First-principles data

MgAg–GaN(10-10) interface by r2SCAN => γ_int 1.00 J/m²
NaFe(SO4)F·2H2O in P21/m, (100) surface, ending in 2 H over Na, from the bulk band edges by r2SCAN+U => surface EA 1.62 eV
Mo2ReNbSe8 in #25, biaxially strained by +3% in the (010) plane, cell otherwise fixed by LDA => calculated energy band gap 0.00 eV
AgLaSrSeS2 in #63, (001)-oriented surface, outermost layer a half layer of SrAgSe, subsurface S by r2SCAN+rVV10 => ESS − EV (filled surface states) 0.55 eV, half the trace of the surface stress tensor (tensile positive) -0.3 N/m
CoFe2 in #65 by r2SCAN => E_f -0.13 eV/atom
GaIrFeTi in #216, for T = 600 K by r2SCAN => cubic anharmonicity of the forces at classical thermal amplitudes as a percentage of the harmonic term 17, 100 × τ_4ph⁻¹/τ_total⁻¹ for heat-carrying modes 7, off-diagonal contribution to lattice thermal conductivity in percent 1
Al4FeMn3 in #139 by r2SCAN => bulk modulus B 104 GPa
Ba3ScCO3F7 in #63 by r2SCAN => bulk modulus B 64 GPa
Bi4Au3Pr3 in #220 by r2SCAN+rVV10 => mean force-constant self-term for Pr 84 N/m, mean force-constant self-term for Au 94 N/m, mean force-constant self-term for Bi 103 N/m
Bi3In4PS4 in #8 by r2SCAN (remark: doubtful: it includes the strain energy of another functional's geometry) => E_f -0.41 eV/atom
triclinic bikitaite (LiAlSi2O6·H2O) by r2SCAN => elastic stiffness constant C44 37.4 GPa, elastic stiffness constant C55 46.6 GPa, elastic stiffness constant C66 25.7 GPa, elastic stiffness constant C14 -4.7 GPa, elastic stiffness constant C15 -0.1 GPa, elastic stiffness constant C16 -1.9 GPa
Gd2CoGa8 in P4/mmm by r2SCAN => volume 17.9 Å³/atom
PaMgI6 in #12 by r2SCAN+rVV10 => m(Pa) 1.03 μB
Li2Yb5O13B3 in #11 by r2SCAN => energy above the hull (EAH) 11 meV per atom, crystal binding energy relative to isolated atoms 6.07 eV/atom, theoretical density 6.96 g/cm3, heat of formation with spin-orbit effects included -3.110 eV/atom
ZrLaBaN3 in #11 by r2SCAN => bulk modulus B 107 GPa
SrCuScSe3 in P21/m, electrons by r2SCAN + spin-orbit coupling (remark: The undoped crystal's own electrons and holes change the coefficient by 10 μV/K or more up to 10¹⁸ per cm³ at 600 K and up to 10¹⁹ at 900 K, and the second set's often at heavier doping and lower temperature too. Those values hang on the gap, and on giving electrons and holes the same relaxation time. r2SCAN usually makes a gap too narrow. HSE06 gives these bands a gap of 1.27 eV) => Seebeck coefficient at 600 K and a carrier concentration of 1e+18 cm⁻³ -500 μV K⁻¹, Seebeck coefficient at 600 K and a carrier concentration of 1e+19 cm⁻³ -370 μV K⁻¹, Seebeck coefficient at 600 K and a carrier concentration of 1e+20 cm⁻³ -175 μV K⁻¹, Seebeck coefficient at 600 K and a carrier concentration of 1e+21 cm⁻³ -37 μV K⁻¹